Simulation summary

Crystal, Space group, System, Functional, Thickness for an optical density of 3 at 193 nm [nm], Film's refractive index n at 193 nm, Film's extinction coefficient k at 193 nm
Sr3Mg2CdZn3Sb6, P31m, gap: HSE06, "r2SCAN with the gap of HSE06, with independent particles", 49, 0.87, 2.31
MnOs3Al2, "P-3m1, no. 164", gap: HSE06, "r2SCAN, with independent particles", 59, 1.60, 1.83